{"compound": "ordered Mn₂Ga₀.₅Al₀.₅", "space_group": "P1̄, #2", "method": "r2SCAN meta-GGA", "atomic volume [A^3/atom]": 14.4}
{"compound": "MoWZr", "space_group": "Imma, #74", "method": "r2SCAN meta-GGA", "elastic shear modulus [GPa]": 76.3, "Young's modulus of elasticity [GPa]": 204, "Poisson ratio (ν)": 0.34, "crystallographic density Dx [g/cc]": 11.2, "inverse volume compressibility [GPa]": 210, "universal anisotropy index (5G_V/GR + KV/KR − 6)": 0.07}
{"compound": "C14H11ClN2O", "space_group": "P-1", "method": "r²SCAN+rVV10", "elastic modulus c44 [GPa]": 4.8, "elastic modulus c55 [GPa]": 8.7, "elastic modulus c66 [GPa]": 5.4, "elastic modulus c14 [GPa]": 2.2, "elastic modulus c15 [GPa]": -1.3, "elastic modulus c16 [GPa]": 1.3}
{"compound": "Fe₂Mg₄LiH₁₃", "space_group": "P6₃/mmc, #194", "method": "HSE06 hybrid DFT", "calculated Eg^dir [eV]": 4.27, "calculated energy gap including spin-orbit interaction [eV]": 4.26}
{"compound": "Ag₂Cl₁₃", "space_group": "P1̄, #2", "method": "r²SCAN+rVV10", "E_form [eV/atom]": -0.29}
{"compound": "AlCuTm", "space_group": "P6̄2m, #189", "method": "r2SCAN meta-GGA", "width of the hyperbolic region [eV]": 0.00, "mean imaginary dielectric constant ε₂ due to interband transitions at wavelengths of 800 to 2500 nm": 32}
{"compound": "Al₄NPAs₂", "space_group": "P4̄2m, #111", "method": "DFT (PBEsol)", "calculated Eg [eV]": 0.00}
{"compound": "TaCu₂AgTe₂S₂", "space_group": "Cmm2, #35", "system": "interstitial hydrogen (Hᵢ)", "method": "the study of a defect (r²SCAN, against HSE06's band edges)", "defect formation energy at mid-gap under the most favorable growth conditions [eV]": 1.99}
{"compound": "rhombohedral Ca₂Pt₃O₈(0001)/monoclinic V₂O₅(001) heterostructure", "method": "r²SCAN+rVV10 with HSE06 band edges", "valence-band edge of the film above that of the substrate [eV]": 1.48, "conduction-band edge of the film above that of the substrate [eV]": 1.61}
{"compound": "Ba₂MgMo₄P₈O₂₈", "space_group": "P1, #1", "method": "r²SCAN+U", "hull distance [meV atom⁻¹]": 88, "crystallographic density Dx [g/cc]": 3.81}
{"compound": "ReIr3", "space_group": "P63/mmc", "method": "DFT (PBEsol)", "lowest Γ-point phonon frequency excluding acoustic modes (imaginary reported as negative) [cm⁻¹]": 93.51}
{"compound": "K2TcBr4Cl2", "space_group": "C2/m", "method": "r²SCAN+rVV10", "me* (⊥ bc) [mₑ]": 2.2, "effective mass of electrons along the crystallographic c axis [mₑ]": 3.5, "electron effective mass along the b axis [mₑ]": 3.6}
{"compound": "Cd2ZnS3", "space_group": "Cmc21", "method": "HSE06 hybrid DFT", "calculated Eg^dir [eV]": 2.50}
{"compound": "La₂Zr₂O₇ (lanthanum zirconate)", "space_group": "C2/m, #12", "system": "T = 600 K", "method": "r2SCAN meta-GGA", "lattice thermal conductivity along the a axis [W/m·K]": 2.9, "lattice thermal conductivity along [010] [W/m·K]": 2.3, "LTC along the c-axis [W/m·K]": 2.6}
{"compound": "AlMn₂Zr₃", "space_group": "P4/mmm, #123", "method": "r2SCAN meta-GGA", "elastic modulus c11 [GPa]": 145, "elastic modulus c12 [GPa]": 61.3, "elastic modulus c13 [GPa]": 69.5, "elastic modulus c33 [GPa]": 137, "elastic modulus c44 [GPa]": 78.7, "elastic modulus c66 [GPa]": 50.6}
{"compound": "Bi₆LaCa", "space_group": "P4/mmm, #123", "system": "(100) slab, a half-occupied layer of Bi termination above CaLaBi₂", "method": "r²SCAN+rVV10", "average surface energy of the two slab faces [J/m2]": 0.68, "mean tensile surface stress averaged over in-plane directions [N/m]": 1.3}
{"compound": "crystalline Ti3Mo on amorphous HfO2 with 4.5 O/nm² between them", "method": "r2SCAN meta-GGA", "remark": "a learned potential made the glass; this method failed its lab check", "Φm,eff [eV]": 3.634}
{"compound": "Sn₄ReCr₃W₄", "space_group": "Amm2, #38", "method": "r2SCAN meta-GGA", "mean density of states in a window of roughly ±0.4 eV centred on EF [states/eV per atom]": 0.465}
{"compound": "Pd₉ScTe₂", "space_group": "P4/mmm, #123", "method": "r2SCAN meta-GGA", "imaginary part of the interband dielectric function at 0.5 eV": 78, "imaginary part of the interband dielectric function at 0.75 eV": 45, "imaginary part of the interband dielectric function at 1 eV": 28, "imaginary part of the interband dielectric function at 1.25 eV": 25, "imaginary part of the interband dielectric function at 1.5 eV": 23, "imaginary part of the interband dielectric function at 2 eV": 25}
{"compound": "SrPS₄", "space_group": "P1̄, #2", "method": "r²SCAN+rVV10 shifted to the HSE06 gap", "photon energy at which the direct absorption coefficient reaches 1 μm⁻¹ [eV]": 3.53, "calculated absorption onset energy minus bandgap [eV]": 0.46, "direct absorption coefficient at 589 nm [per μm]": 0.00}
{"compound": "Al₀.₃₁₂₅Ga₀.₆₈₇₅As–In₀.₃₇₅Ga₀.₆₂₅As₀.₀₆₂₅P₀.₉₃₇₅ heterointerface on GaAs(001)", "method": "HSE06+SOC", "conduction-band edge of the second layer above that of the first layer [eV]": -0.065, "valence-band edge of the first layer above that of the second layer [eV]": 0.241, "calculated band gap of the first layer [eV]": 1.718, "calculated band gap of the second layer [eV]": 1.894}
{"compound": "GaFeRu₂", "space_group": "P4/mmm, #123", "method": "r²SCAN+SOC", "magnetocrystalline anisotropy energy per unit volume [MJ/m³]": 2.06, "E_MAE [meV per magnetic atom]": 0.68}
{"compound": "Hf3N4", "space_group": "C2/m", "system": "(001) surface, 16.2 Å film", "method": "r2SCAN meta-GGA", "surface energy σ [J/m2]": 1.47}
{"compound": "Mn₅Ba₆O₁₅", "space_group": "R32, #155", "method": "r²SCAN+U", "mean Bader effective charge QB of Ba [e]": 1.60, "mean Bader effective charge QB of Mn [e]": 1.83, "mean Bader effective charge QB of O [e]": -1.25}